[PET-OMat-S (machine-learned potential)] ZrCr2Nb2N5 (space group Imm2) (remark: not the ground state): cell volume V (20 atoms) = 209.2 Å³
[r2SCAN+rVV10] KNi2AlO6 (space group #1): cell volume = 127.1 Å³, number of atoms in the cell = 10, volume per atom = 12.71 Å³
[r2SCAN+rVV10] CsPdCl3 (space group #72): volume of the conventional unit cell (40 atoms) = 1191 Å³
[DFT (r2SCAN)] scandium trifluoride (space group #191): unit cell volume (12 atoms) = 214.2 Å³
[PET-OMat-S+D3(BJ) (machine-learned potential)] CsGeBiI6 (space group P312) (remark: doubtful: it relaxed to a cell whose proportions differ from the given one's by over 8%): unit-cell volume = 433.2 Å³, number of atoms in the cell = 9
[DFT (PBE)] sphalerite-type cadmium selenide: cell volume V (Z = 4) = 238.5 Å³
[DFT (PBEsol)] KBr (space group P63/mmc): cell volume V = 172.5 Å³, number of formula units Z = 2
[DFT (PBEsol)] In4PbTe3 (space group #140): cell volume = 936.7 Å³, number of formula units Z = 4
[rev-vdW-DF2] CIP (space group #59): conventional cell volume (Z = 2) = 189.0 Å³, volume per atom = 31.50 Å³
[DFT (r2SCAN)] AlPS4 (space group P222): volume of the unit cell (Z = 2) = 328.7 Å³
[r2SCAN+U] TiV2O7 (space group #15): volume of the unit cell = 412.8 Å³, number of formula units Z = 4, volume per atom = 10.32 Å³
[LDA+U] Ba2CrNbO6 (space group #225) (remark: not the ground state): volume of the unit cell (40 atoms) = 504.9 Å³, volume per atom = 12.62 Å³
[optB86b-vdW] Ru2NiGeSi2 (space group #123): unit cell volume = 75.80 Å³, number of formula units Z = 1, volume per atom = 12.63 Å³
[DFT (r2SCAN)] B3As2Bi (space group #156): volume of the unit cell (6 atoms) = 95.93 Å³
[r2SCAN+U+rVV10] Ni2ScSbO6 (space group #146): volume of the conventional unit cell (hexagonal axes, Z = 3) = 323.4 Å³
[DFT (PBEsol)] SrLaGe4 (space group #119): unit cell volume (12 atoms) = 287.6 Å³
[r2SCAN+rVV10] V5Pd (space group #65): volume of the conventional unit cell = 160.5 Å³, number of formula units Z = 2, volume per atom = 13.38 Å³
[MACE-MPA-0 (machine-learned potential)] Be10ZnCdO12 (space group #1): unit-cell volume = 196.3 Å³, number of atoms in the cell = 24, volume per atom = 8.179 Å³
[BEEF-vdW] Cs3Sb2Br9 (space group P-3m1): volume of the unit cell = 588.6 Å³, number of atoms in the cell = 14, volume per atom = 42.04 Å³
[DFT (PBEsol)] Ta2W4Mo3 (space group P4/nmm): volume of the conventional unit cell (Z = 2) = 286.6 Å³
[DFT (r2SCAN)] pyrochlore gadolinium titanate: unit cell volume = 1054 Å³, number of formula units Z = 8, volume per atom = 11.98 Å³
[MACE-MPA-0 (machine-learned potential)] YbCuIn5 (space group #123): unit-cell volume (7 atoms) = 167.5 Å³
[hybrid DFT (HSE06)] GaAl3N4 (space group Pm): conventional cell volume = 85.04 Å³, number of formula units Z = 1, volume per atom = 10.63 Å³
[DFT (r2SCAN)] Ti3O2NF3 (space group #65): unit cell volume = 192.8 Å³, number of atoms in the cell = 18